GaNbWS₅ (P6₃mc) by r2SCAN+rVV10 => unit-cell volume (Z = 2) 299.5 Å³
Co₂FeSe₃ (P2₁/m) by r2SCAN+rVV10 => cell volume V (Z = 2) 240.8 Å³
CuOsCl₆ (C2/m) by r2SCAN+U+rVV10 => volume of the conventional unit cell (16 atoms) 364.8 Å³, volume per atom 22.80 Å³
CoMn (P-3m1) by DFT-HSE06 (remark: doubtful) => unit-cell volume (12 atoms) 160.0 Å³
TiWN (P3m1) by PET-MAD-S 1.6 (machine-learned potential) => unit cell volume 36.02 Å³, number of formula units Z 1, volume per atom 12.01 Å³
BaLa2VN4 (Cmcm) by DFT-r2SCAN => volume of the unit cell (Z = 4) 569.3 Å³, volume per atom 17.79 Å³
Fe2CuAuP2 (P21/m) by r2SCAN+rVV10 => unit cell volume 309.4 Å³, number of atoms in the cell 24
Ba2ZrHfO6 (P4/mmm) by SCAN => unit cell volume 145.7 Å³, number of formula units Z 1
Zn₄N (Pm-3m) by SevenNet-0 (machine-learned potential) => unit cell volume (5 atoms) 66.85 Å³
ZnNiF₆ (R-3) by r2SCAN+rVV10 => unit cell volume (hexagonal axes, Z = 3) 257.8 Å³
TlBaCrCl₆ (P-31c) by r2SCAN+U+rVV10 => volume of the unit cell (Z = 2) 534.4 Å³
SbSeCl (Pnma) by optB86b-vdW => unit-cell volume 325.9 Å³, number of formula units Z 4